Calculated properties

With r²SCAN, we obtain for MgAl2Si2 [P-3m1] a shear modulus of 39.6 GPa, a Young's modulus of 99.9 GPa, a Poisson ratio of 0.26, a density of 2.34 g/cm³, a hydrostatic bulk modulus of 68.2 GPa and a universal anisotropy index of 0.43.
With r2SCAN+rVV10, we obtain for Cu₂WTe₄ [I4̄2m] a shear modulus of 18 GPa and a Young's modulus of 44 GPa.
Calculations on RhSbSe [P213] with r2SCAN+rVV10 yield a shear modulus of 77 GPa and a Young's modulus of 193 GPa.
With r²SCAN, we obtain for BaMg₃Al [P2₁/m] a shear modulus of 17.6 GPa, a Young's modulus of 43.6 GPa, a Poisson ratio of 0.24, a density of 2.74 g/cm³, a hydrostatic bulk modulus of 26.5 GPa and a universal anisotropy index of 1.9.
With r2SCAN+rVV10, we obtain for Sr₂SnTe₃ [Immm] a shear modulus of 22.8 GPa, a Young's modulus of 57.4 GPa, a Poisson ratio of 0.26, a density of 5.27 g/cm³, a hydrostatic bulk modulus of 39.3 GPa and a universal anisotropy index of 1.9.
With r²SCAN, we obtain for CsAu(IO₃)₄ [C2] a shear modulus of 12.5 GPa, a Young's modulus of 30.6 GPa, a Poisson ratio of 0.23, a density of 5.40 g/cm³, a hydrostatic bulk modulus of 17.8 GPa and a universal anisotropy index of 1.3.
With r²SCAN, we obtain for Nb₅MoSb₂ [P4₂/mcm] a shear modulus of 98 GPa and a Young's modulus of 251 GPa.
With r²SCAN, we obtain for Ba₃CaNi [Pm3̄m] a shear modulus of 9.7 GPa, a Young's modulus of 24.1 GPa, a Poisson ratio of 0.24, a density of 3.55 g/cm³, a hydrostatic bulk modulus of 15.5 GPa and a universal anisotropy index of 0.05.
Calculations on Cu₂AsS₄ [I4̄2m] with r2SCAN+rVV10 yield a shear modulus of 19 GPa and a Young's modulus of 51 GPa.
Calculations on Y2Te4SO14 [P-1] with r²SCAN yield a shear modulus of 27.7 GPa, a Young's modulus of 70.9 GPa, a Poisson ratio of 0.28, a density of 5.17 g/cm³, a hydrostatic bulk modulus of 50.2 GPa and a universal anisotropy index of 1.3.
Calculations on Pd₄AgAu [Cmmm] with r²SCAN yield a shear modulus of 45.6 GPa, a Young's modulus of 125 GPa, a Poisson ratio of 0.37, a density of 12.9 g/cm³, a hydrostatic bulk modulus of 163 GPa and a universal anisotropy index of 1.7.
With r²SCAN, we obtain for ordered CdSnAs₀.₅P₁.₅ [C2] a shear modulus of 30 GPa and a Young's modulus of 77.5 GPa.
Calculations on Sc4IrZn2Ga [R-3m] with r²SCAN yield a shear modulus of 54.8 GPa, a Young's modulus of 140 GPa, a Poisson ratio of 0.27, a density of 6.64 g/cm³, a hydrostatic bulk modulus of 103 GPa and a universal anisotropy index of 1.1.
With r2SCAN+rVV10, we obtain for CaSnS₂F [P4/nmm] a shear modulus of 29.1 GPa, a Young's modulus of 74.6 GPa, a Poisson ratio of 0.28, a density of 4.05 g/cm³, a hydrostatic bulk modulus of 51.6 GPa and a universal anisotropy index of 1.3.
Calculations on C₁₁H₁₁N₃S₂ [P1̄] with r2SCAN+rVV10 yield a shear modulus of 5.8 GPa, a Young's modulus of 15.1 GPa, a Poisson ratio of 0.31, a density of 1.51 g/cm³, a hydrostatic bulk modulus of 12.0 GPa and a universal anisotropy index of 4.6.
Calculations on BaSnF4 [P4/nmm] with r2SCAN+rVV10 yield a shear modulus of 21 GPa and a Young's modulus of 53 GPa.
Calculations on Sc₄Ga₃Si [Pmm2] with r²SCAN yield a shear modulus of 57.2 GPa, a Young's modulus of 141 GPa, a Poisson ratio of 0.23, a density of 4.45 g/cm³, a hydrostatic bulk modulus of 88.5 GPa and a universal anisotropy index of 0.56.
With r²SCAN, we obtain for lanthanum monosilicide [Cmcm] a shear modulus of 45 GPa and a Young's modulus of 112 GPa.
With r²SCAN, we obtain for Ni₃Cu₃Zn₂B [P6̄2m] a shear modulus of 57.7 GPa, a Young's modulus of 155 GPa, a Poisson ratio of 0.34, a density of 8.65 g/cm³, a hydrostatic bulk modulus of 166 GPa and a universal anisotropy index of 0.58.
Calculations on CuTa2O6 [P-1] with r²SCAN yield a shear modulus of 58.2 GPa, a Young's modulus of 149 GPa, a Poisson ratio of 0.28, a density of 7.75 g/cm³, a hydrostatic bulk modulus of 96.2 GPa and a universal anisotropy index of 1.5.
Calculations on Zr₃Fe₂Ga₄ [C2/m] with r²SCAN yield a shear modulus of 65.2 GPa, a Young's modulus of 166 GPa, a Poisson ratio of 0.27, a density of 7.21 g/cm³, a hydrostatic bulk modulus of 118 GPa and a universal anisotropy index of 1.2.
Calculations on AgAu2Sn4 [R-3m] with r²SCAN yield a shear modulus of 16.6 GPa, a Young's modulus of 46.4 GPa, a Poisson ratio of 0.40, a density of 9.64 g/cm³, a hydrostatic bulk modulus of 74.7 GPa and a universal anisotropy index of 0.65.
Calculations on Y₃CoSn₃ [C2/m] with r²SCAN yield a shear modulus of 41.9 GPa, a Young's modulus of 106 GPa, a Poisson ratio of 0.26, a density of 6.54 g/cm³, a hydrostatic bulk modulus of 73.4 GPa and a universal anisotropy index of 0.58.
With r²SCAN, we obtain for Y2Cu2Se [R-3m] a shear modulus of 25.1 GPa, a Young's modulus of 68.3 GPa, a Poisson ratio of 0.36, a density of 6.04 g/cm³, a hydrostatic bulk modulus of 79.5 GPa and a universal anisotropy index of 0.20.
With r2SCAN+rVV10, we obtain for Ag₈Hg₃PdGe₄Te₈S₈ [C2] a shear modulus of 13 GPa and a Young's modulus of 37 GPa.
Calculations on Nb₅Ni [Cmmm] with r²SCAN yield a shear modulus of 53.2 GPa, a Young's modulus of 145 GPa, a Poisson ratio of 0.37, a density of 8.64 g/cm³, a hydrostatic bulk modulus of 182 GPa and a universal anisotropy index of 0.31.
With r²SCAN, we obtain for Ta₃V₂Mo₃ [Immm] a shear modulus of 86.1 GPa, a Young's modulus of 229 GPa, a Poisson ratio of 0.33, a density of 12.2 g/cm³, a hydrostatic bulk modulus of 224 GPa and a universal anisotropy index of 0.29.
With r²SCAN, we obtain for Fe₄NiGa [C2/m] a shear modulus of 76 GPa and a Young's modulus of 197 GPa.
With r²SCAN, we obtain for Nb₃Mo₃SnGe [R3] a shear modulus of 107 GPa, a Young's modulus of 275 GPa, a Poisson ratio of 0.28, a density of 9.41 g/cm³, a hydrostatic bulk modulus of 210 GPa and a universal anisotropy index of 0.16.
With r²SCAN, we obtain for La₃Fe₂Ga₉ [Immm] a shear modulus of 48.0 GPa, a Young's modulus of 119 GPa, a Poisson ratio of 0.24, a density of 7.01 g/cm³, a hydrostatic bulk modulus of 74.2 GPa and a universal anisotropy index of 0.42.
Calculations on Y3Mg2Au4 [Amm2] with r²SCAN yield a shear modulus of 27.1 GPa, a Young's modulus of 73.5 GPa, a Poisson ratio of 0.36, a density of 9.22 g/cm³, a hydrostatic bulk modulus of 85.5 GPa and a universal anisotropy index of 0.80.
With r²SCAN, we obtain for NiCu₃Al₄ [P4/mmm] a shear modulus of 52.9 GPa, a Young's modulus of 142 GPa, a Poisson ratio of 0.34, a density of 5.90 g/cm³, a hydrostatic bulk modulus of 147 GPa and a universal anisotropy index of 5.5.